DFT results

Y$_4$CuZn$_3$ (P4/mmm) / DFT (r2SCAN) / ρλ product along the least favorable axis: 16.7 ×10⁻¹⁶ Ω m²
CaLaAgFeO$_6$ (Pc) / r2SCAN+U / Pugh's ratio B/G: 2.25 / longitudinal wave speed c$_L$: 5.32 km/s / transverse speed of sound: 2.81 km/s / mean sound speed: 3.14 km/s / Θ$_D$: 400 K / amorphous limit of the lattice thermal conductivity: 1.1 W/(m K)
interface between Os and Si(110) / r2SCAN with HSE06 band edges / E$_c$ − E$_F$ at the interface: 0.267 eV / E$_F$ − E$_v$ at the interface: 0.852 eV; vs lab value: Os on Si: Schottky barrier for electrons 0.7 eV (300 K, n-type)
CsRbS$_2$ (Imm2) / DFT (PBEsol) / CBM effective mass: 0.69 m_e
B2 RhGa (Pm-3m) / DFT (r2SCAN) / cohesion energy: 4.85 eV per atom
K2Li(NH2)3 (P42/m), holes / HSE06 + spin-orbit coupling (remark: The holes are so heavy that they may hop rather than move in bands, which the calculation assumes) / maximum power factor per unit relaxation time (PF/τ) at room temperature: 4.6 ×10¹⁰ W/(m K² s) / maximum power factor per unit relaxation time (PF/τ) at 600 K: 6.0 ×10¹⁰ W/(m K² s) / maximum power factor per unit relaxation time (PF/τ) at 900 K: 6.0 ×10¹⁰ W/(m K² s)
olivine Er$_2$ZnS$_4$ / DFT (r2SCAN) / total (electronic + ionic) dielectric constant: 13.3
MnP$_2$O$_8$ (C2/c), at T = 300 K / r2SCAN+U / κ$_{lat}$: 8.9 W/(m K) / lattice contribution to thermal conductivity in the isotopically pure limit: 8.9 W/(m K) / lattice thermal conductivity at a grain size of 100 nm: 6.2 W/(m K) / phononic thermal diffusivity: 4.3 mm²/s / volumetric specific heat at constant volume: 2.09 MJ/(m³ K) / anharmonic phonon linewidth as a percentage of phonon frequency (weighted by heat capacity): 1.2
LaGeN$_2$F (Cmcm), uniaxial strain ε = -1.6% along [100] / DFT (r2SCAN) / theoretical minimum vertical band gap: 1.914 eV
Ca$_5$P$_8$ (C2/m), C dopant on a P site (CP), Wyckoff position 4i (0.45, 0, 0.34) / r2SCAN with HSE06 band edges (remark: further charges may be stable) / zero-phonon line for electron capture in charge state 0: 1.12 eV / lattice reorganization energy λ (e⁻ capture, initial q = 0): 0.57 eV / average phonon energy ⟨ħω⟩ for electron trapping at a defect of charge 0: 32 meV / lower bound to the Huang-Rhys S factor for electron capture at a centre in charge state 0: 17.8 / classical barrier for electron capture by multiphonon emission at a center of charge 0: 0.13 eV / emission peak energy for radiative electron capture in charge state 0: 0.55 eV
Ca$_2$ScSbO$_6$ (C2/m) / DFT (r2SCAN) / shear modulus: 89.2 GPa / modulus of elasticity: 227 GPa / Poisson's ratio ν: 0.27 / ρ$_{calc}$: 4.64 g/cm^3 / bulk modulus of elasticity: 164 GPa / elastic anisotropy (universal index): 0.15
AuInS$_2$ (I$\bar{4}$2d) / DFT (r2SCAN) / E$_f$: -0.39 eV per atom
BaCaF$_4$ (I4$_1$/amd), element: F, temperature: 800, vacancies: 0 / PET-MAD corrected by r2SCAN+U, by classical dynamics (remark: from a line fitted to a curved Arrhenius plot) / E$_a$ for F diffusion (perfect lattice, DFT-corrected MLIP-MD): 0.35 eV
Pt$_5$Se$_6$Te$_4$ (P3m1), pressure: 2 GPa / r2SCAN+D3(BJ) / minimum optical phonon frequency ω$_{min}$ at the Γ point (imaginary modes negative): 25.68 1/cm
BaTi$_6$O$_{12}$ (R$\bar{3}$) / DFT (r2SCAN) / net magnetic moment μ: 0.00 Bohr magnetons per atom
Pd2Cu2Sb (R-3m) / DFT (r2SCAN) / Fermi-level density of states g(E$_F$) in the presence of SOC: 0.35 per eV per atom